When ScNi5P in P4/mmm is calculated with r2SCAN meta-GGA, the width of the hyperbolic frequency range is 0.00 eV and the avg. Im ε$_{inter}$ for λ from 800 to 2500 nm is 34. We ran r²SCAN+rVV10 on triclinic TcTlHBr$_{6}$ in P1, triclinic and found that its hole effective mass m$_{h}$* at 19° from the b* axis is 3.1 m_0, its hole band mass in a direction inclined at 15° to [001] is 8.1 m_0 and its hole effective mass m$_{h}$* at 15° from [100] is 18 m_0.